Simulation summary

formula & symmetry & theory & Mn–N nearest-neighbor distance [Å] & Cu–N nearest-neighbor distance [Å] \\
\hline
CuMn10N8 & C2/m & r2SCAN & 1.92 & 1.96 \\